First-principles data

Q: What does r2SCAN meta-GGA give for SrMg2Hg6 (space group Immm)?
A: The volume of the conventional unit cell (18 atoms) is 448.8 Å³.

Q: What does r2SCAN meta-GGA give for FeB-type HfSi?
A: The conventional cell volume (8 atoms) is 135.3 Å³.

Task: estimate the MACE-MPA-0 (machine-learned potential) result for Ag4Cu5Al3 (space group P3m1).
Answer: unit cell volume 176.3 Å³ and number of formula units Z 1

Task: estimate the DFT (PBEsol) result for CdIn2SiAsP3 (space group Cm).
Answer: unit cell volume (Z = 2) 379.8 Å³